Simulation summary

Compound  Symmetry  Theory  Remark  Result
LaMgB3O7  #67  r2SCAN  -  convex hull distance ΔE_hull 1 meV/atom; cohesive energy of the solid 6.69 eV per atom; volumetric mass density 4.66 g/cm^3
AlTeBr  P21/c  r²SCAN+rVV10  -  convex hull distance ΔE_hull 9 meV/atom; cohesive energy of the solid 3.44 eV per atom; volumetric mass density 4.02 g/cm^3; spin-orbit-corrected formation energy per atom -0.853 eV per atom
SrEuGeSe4  #40  r²SCAN+rVV10  -  convex hull distance ΔE_hull 19 meV/atom; cohesive energy of the solid 4.23 eV per atom; volumetric mass density 5.29 g/cm^3
ErCrO3  Pnma  r²SCAN+U  4f levels left out  convex hull distance ΔE_hull 0.0 meV/atom; volumetric mass density 8.27 g/cm^3; non-4f contribution to the total magnetic moment 0.00 μB per formula unit
Rb4OBrCl  #63  r²SCAN+rVV10  -  convex hull distance ΔE_hull 35 meV/atom; cohesive energy of the solid 2.96 eV per atom; volumetric mass density 3.27 g/cm^3
RbCu2ICl2  #11  r²SCAN+rVV10  -  convex hull distance ΔE_hull 0.0 meV/atom; cohesive energy of the solid 3.25 eV per atom; volumetric mass density 4.42 g/cm^3; spin-orbit-corrected formation energy per atom -1.049 eV per atom
PrInO3  #62  r2SCAN  4f levels left out  convex hull distance ΔE_hull 0.0 meV/atom; volumetric mass density 7.27 g/cm^3
C16H24B2P2  #2  r²SCAN+rVV10  -  convex hull distance ΔE_hull 151 meV/atom; cohesive energy of the solid 4.59 eV per atom; volumetric mass density 1.22 g/cm^3
cubic Mn3B7O13Br boracite  -  r²SCAN+U  -  convex hull distance ΔE_hull 8 meV/atom; volumetric mass density 3.80 g/cm^3
Li5H4F  #166  r2SCAN  -  convex hull distance ΔE_hull 7 meV/atom; cohesive energy of the solid 2.81 eV per atom; volumetric mass density 1.19 g/cm^3
NbAsPCl13  #36  r²SCAN+rVV10  -  convex hull distance ΔE_hull 6 meV/atom; cohesive energy of the solid 3.06 eV per atom; volumetric mass density 2.47 g/cm^3
Y2ZnNiO6  #148  r²SCAN+U  -  convex hull distance ΔE_hull 63 meV/atom; volumetric mass density 6.18 g/cm^3